Computed values

compound, space group, case, functional, remark, result
GaNb4Te8, R3m, -, r2SCAN+rVV10, -, volume 27.0 Å³/atom
MnPtCu2, "P4/mmm, no. 123", at 10 GPa, PBEsol+DMFT, -, theoretical band gap 0.00 eV
Ac2ScInO6, "P21/c, no. 14", -, r2SCAN, -, "electrons per atom (filled shells, Ac 6d) 1.1; band centre from the valence band top (filled shells, Ac 6d) -2.18 eV; electrons per atom (filled shells, Ac 5f) 0.4; band centre from the valence band top (filled shells, Ac 5f) -1.76 eV; electrons per atom (filled shells, O 2p) 4.9; band centre from the valence band top (filled shells, O 2p) -1.62 eV"
In2Ga2As3Sb, P3m1, "+1.6% uniaxial strain along [1-100], other dimensions held", r2SCAN+D3(BJ)+SOC, -, theoretical band gap 0.00 eV
Sr2ZnBiN, P21/m, -, r2SCAN shifted to the HSE06 gap + SOC, -, refractive index at 589 nm (along c) 3.62; refractive index at 589 nm (along b) 4.12; refractive index at 589 nm (perpendicular to the bc plane) 4.09
Cu2ZnSnSeS3, "P1, no. 1", n-type carriers, r2SCAN + SOC, "The undoped crystal's own electrons and holes change the coefficient by 10 μV/K or more up to 10¹⁸ per cm³ at 600 K and up to 10¹⁹ at 900 K, and the second set's often at heavier doping and lower temperature too. Those values hang on the gap, and on giving electrons and holes the same relaxation time. r2SCAN usually makes a gap too narrow. HSE06 gives these bands a gap of 1.16 eV", Seebeck coefficient at 600 K (doping 1e+18 per cm³) -269 μV/K; Seebeck coefficient at 600 K (doping 1e+19 per cm³) -151 μV/K; Seebeck coefficient at 600 K (doping 1e+20 per cm³) -94 μV/K
Zn2SnSe4, "I-4, no. 82", -, r2SCAN+rVV10, -, mean electron effective mass 0.17 m_e
MnAl4, "Im-3m, no. 229", on the lattice of MnGa4, TPSS, -, net magnetic moment 0.00 μB/atom
CoPt9Sn2, "P4/mmm, no. 123", "zinc on the tin site (Zn_Sn), 1 in 4", PBEsol, not the ground state, lattice constant a 3.927 Å; lattice constant c 11.82 Å; mean distance from the doped site to its 12 nearest neighbours 2.779 Å; change in volume per atom -1.668 %
AgGa2AsSe2, "I-4m2, no. 119", "(100)-oriented surface, 10.0 Å film", vdW-DF3-opt2, -, work function 4.68 eV
Ca2Ir4ZnGa3, "P-4m2, no. 115", -, r2SCAN, -, mean Bader basin volume (Ca) 13.2 Å³; mean Bader basin volume (Ir) 24.8 Å³; mean Bader basin volume (Zn) 13.5 Å³; mean Bader basin volume (Ga) 13.8 Å³
SrPtO3, "Cmcm, no. 63", -, r2SCAN, -, theoretical least direct gap 1.42 eV